Calculated properties

At the DFT-r2SCAN level, Nb10Si6C (P-31m) shows a ΔSC of 0.20 meV, a relative spread of the superconducting gap of 31 %, a λL of 71 nm, a ξ of 260 nm, a γ (with electron-phonon mass enhancement) of 29 mJ/(K² mol of formula units) and a N(EF) for both spins of 0.49 per eV per atom. At the DFT-r2SCAN level, A15 Mo₃Os shows a ΔSC of 3.2 meV, a relative spread of the superconducting gap of 29 %, a λL of 60 nm, a ξ of 11 nm, a γ (with electron-phonon mass enhancement) of 21 mJ/(K² mol of formula units) and a N(EF) for both spins of 0.88 per eV per atom. According to DFT-r2SCAN, La₂Ru₂Zn₃ (C2/m) has a ΔSC of 0.40 meV, a relative spread of the superconducting gap of 85 %, a λL of 91 nm, a ξ of 100 nm, a γ (with electron-phonon mass enhancement) of 16 mJ/(K² mol of formula units) and a N(EF) for both spins of 0.57 per eV per atom. According to DFT-r2SCAN, LaMg₂Sb₂ (P-3m1) has a ΔSC of 0.051 meV, a λL of 74 nm, a ξ of 1500 nm, a γ (with electron-phonon mass enhancement) of 6.7 mJ/(K² mol of formula units), a N(EF) for both spins of 0.40 per eV per atom and a ħω_p of 3.2 eV. At the DFT-r2SCAN level, Pt₃Sn₄ (R-3m) shows a ΔSC of 0.043 meV, a λL of 39 nm, a ξ of 3300 nm, a γ (with electron-phonon mass enhancement) of 7.3 mJ/(K² mol of formula units), a N(EF) for both spins of 0.31 per eV per atom and a ħω_p of 6.1 eV. At the DFT-r2SCAN level, CaPd₅ (P6/mmm) shows a ΔSC of 0.053 meV, a λL of 47 nm, a ξ of 1200 nm, a γ (with electron-phonon mass enhancement) of 18 mJ/(K² mol of formula units), a N(EF) for both spins of 0.87 per eV per atom and a ħω_p of 5.0 eV. According to PBEsol+SOC, Nb₃Ir (Pm-3n) has a ΔSC of 1.0 meV, a relative spread of the superconducting gap of 28 %, a λL of 69 nm, a ξ of 40 nm, a γ (with electron-phonon mass enhancement) of 14 mJ/(K² mol of formula units) and a N(EF) for both spins of 0.85 per eV per atom. According to DFT-r2SCAN, ScZr3O (Pm-3m) has a ΔSC of 1.1 meV, a relative spread of the superconducting gap of 61 %, a λL of 64 nm, a ξ of 37 nm, a γ (with electron-phonon mass enhancement) of 22 mJ/(K² mol of formula units) and a N(EF) for both spins of 1.04 per eV per atom. According to PBEsol+SOC, ThNiSi (I4₁md) has a ΔSC of 0.40 meV, a relative spread of the superconducting gap of 18 %, a λL of 88 nm, a ξ of 80 nm, a γ (with electron-phonon mass enhancement) of 11 mJ/(K² mol of formula units) and a N(EF) for both spins of 0.95 per eV per atom. According to PBEsol+SOC, indium antimonide-IV (Cmcm) has a ΔSC of 0.20 meV, a relative spread of the superconducting gap of 31 %, a λL of 43 nm, a ξ of 650 nm, a γ (with electron-phonon mass enhancement) of 2.6 mJ/(K² mol of formula units) and a N(EF) for both spins of 0.35 per eV per atom. According to DFT-PBEsol, Ca₃Rh₂Ga₃ (Pnma) has a ΔSC of 0.034 meV, a λL of 120 nm, a ξ of 1000 nm, a γ (with electron-phonon mass enhancement) of 14 mJ/(K² mol of formula units), a N(EF) for both spins of 0.53 per eV per atom and a ħω_p of 1.9 eV.